First-principles data

SnCd$_{2}$Se$_{3}$S [Cm] / GGA-PBEsol / formation energy per atom: -0.46 eV atom⁻¹
LaRh6GeAs3 [P-6m2] / r²SCAN / number of 4s electrons per germanium atom in filled states: 1.4 / DOS-weighted average of E − E$_{F}$ over occupied Ge 4s states: -10.00 eV / number of 4p electrons per germanium atom in filled states: 2.7 / DOS-weighted average of E − E$_{F}$ over occupied Ge 4p states: -4.67 eV / number of 4s electrons per arsenic atom in filled states: 1.5 / DOS-weighted average of E − E$_{F}$ over occupied As 4s states: -12.20 eV
Pt$_{4}$B$_{3}$ [C2/c] / r²SCAN / volume-normalised absorption cross-section of a small spherical particle in water over 400–700 nm: 15 μm²/μm³ / volume-normalised absorption cross-section of a small spherical particle in water over 700–1350 nm: 4.5 μm²/μm³
RuV$_{2}$B$_{2}$ [Cmmm] / r²SCAN / PDOS(E$_{F}$) of vanadium 3d orbitals per eV per atom of V: 1.08 / PDOS(E$_{F}$) of ruthenium 4d orbitals per eV per atom of Ru: 0.69 / PDOS(E$_{F}$) of boron 2p orbitals per eV per atom of B: 0.069
ZnGeTeO$_{6}$ [P321] / r²SCAN / volumetric mass density: 6.34 g cm⁻³ / decomposition energy ΔE$_{d}$ (compound minus competing phases): -4 meV atom⁻¹ / cohesive energy: 4.17 eV atom⁻¹
BiTlCs$_{2}$F$_{6}$ [Fm$\bar{3}$m] / r²SCAN (remark: has imaginary modes; without LO-TO splitting) / highest-frequency Γ mode without LO–TO splitting: 457 cm⁻¹
CrMo$_{6}$Nb [Cmmm] / SevenNet-0 (machine-learned potential) / minimum optical phonon frequency ω$_{min}$ at the Γ point (imaginary modes negative): 87.98 cm⁻¹
AlTi$_{4}$MgN$_{2}$ [P$\bar{6}$m2] / r²SCAN / ρλ product along the least favorable axis: 51.5 ×10⁻¹⁶ Ω m²
SnLa$_{2}$Sb [Cmcm] / r²SCAN+rVV10 / reflectivity for light of wavelength 450 nm: 41 % / reflectivity for light of wavelength 550 nm: 40 % / reflectivity for light of wavelength 633 nm: 42 % / reflectivity for light of wavelength 650 nm: 42 %
C16H11BrO [Pc] / r²SCAN+rVV10 / average volume per atom: 10.2 Å3/atom
a-Al$_{2}$Be$_{2}$O$_{5}$/gallium nitride interface / r²SCAN with hybrid band edges (remark: a learned potential made the glass) / valence band discontinuity (barrier for holes): 1.729 eV
PdMn$_{2}$O$_{6}$ [C2/m], T = 300 K / r²SCAN+U+rVV10 / median heat-carrier MFP: 110 nm / median heat-carrier speed: 4.6 km s⁻¹ / median heat-carrier lifetime: 24 ps
amorphous Si$_{19.4}$Al$_{10.6}$Ca$_{4.8}$Ti$_{1.8}$O$_{63.3}$ / r²SCAN with HSE06's shift (remark: a learned potential made the glass) / computed Tauc gap: 4.141 eV / index of refraction (n) for 633 nm light: 1.601
CuPdIrLa$_{2}$ [P4/nmm] / r²SCAN / reflectivity for light of wavelength 450 nm: 53 % / reflectivity for light of wavelength 550 nm: 51 % / reflectivity for light of wavelength 633 nm: 50 % / reflectivity for light of wavelength 650 nm: 50 %
CuPd$_{8}$P$_{2}$ [C2/m] / r²SCAN / V$_{zz}$ at the Cu nucleus: 0.41 ×10²¹ V/m² / η$_{Q}$(Cu): 0.51 / size of the Cu NMR quadrupolar coupling C$_{Q}$: 2.19 MHz / highest nuclear quadrupole resonance frequency of copper: 1.14 MHz / V$_{zz}$ at the P nucleus: -1.57 ×10²¹ V/m² / η$_{Q}$(P): 0.88
RhRbCs$_{2}$Cl$_{6}$ [Fm$\bar{3}$m] / r²SCAN+rVV10 / shortest Rh–Cl bond length: 2.34 Å / shortest Rb–Cl bond length: 3.02 Å / shortest Cs–Cl bond length: 3.80 Å
β-Si3N4 [P63/m], Mg on Si's site next to interstitial O / HSE (remark: Mg_Si–O_i(+1) can rearrange into a lower defect; Mg_Si–O_i can rearrange into a lower defect) / M$_{tot}$ (q = +1): 1 μ_B
AlBP$_{2}$ [R3m], pressurized to 1.5 GPa / HSE / computed E$_{gap}$: 1.24 eV
Cr$_{2}$TeSe$_{2}$ [Immm] / r²SCAN / ρλ product along the least favorable axis: 106 ×10⁻¹⁶ Ω m² / degree of spin polarization of the current: 100 %
F$\bar{4}$3m zinc selenide (110) on top of I$\bar{4}$2d silver indium sulfide (110) / r²SCAN+rVV10 (remark: not checked against measurements) / barrier height for holes going from ZnSe to AgInS$_{2}$: -0.04 eV / barrier height for electrons going from AgInS$_{2}$ to ZnSe: 0.94 eV
AlLaH$_{6}$ [R$\bar{3}$m], holes / r²SCAN with spin–orbit coupling / Seebeck coefficient at 300 K and a carrier concentration of 1e+18 cm⁻³: 608 μV K⁻¹ / Seebeck coefficient at 300 K and a carrier concentration of 1e+19 cm⁻³: 411 μV K⁻¹ / Seebeck coefficient at 300 K and a carrier concentration of 1e+20 cm⁻³: 219 μV K⁻¹ / Seebeck coefficient at 300 K and a carrier concentration of 1e+21 cm⁻³: 70 μV K⁻¹
Mg8SiGe3 [Pm-3m], neutral Ge vacancy, 24-atom cell / GGA-PBEsol (remark: doubtful: the moment doesn't fit the electron count, so bands are partly filled on this k-mesh) / total spin magnetic moment of the cell: 0.888 μ_B / maximum local spin moment: 0.014 μ_B
CuRbCsAs [Ama2] / r²SCAN+rVV10 / n-type DOS effective mass: 0.86 m0 / conduction band effective density of states N$_{c}$ at 300 K: 2e+19 cm^-3 / ΔE to next CB: 0.00 eV / hole effective mass: 2.5 m0 / effective hole mass for density of states calculations: 2.4 m0 / N$_{V}$ (300 K): 9.3e+19 cm^-3
SnPdSe [P2$_{1}$3] / r²SCAN / real part ε$_{1}$ of the complex permittivity for 633 nm light: 11 / optical dielectric constant (imaginary part, 633 nm): 23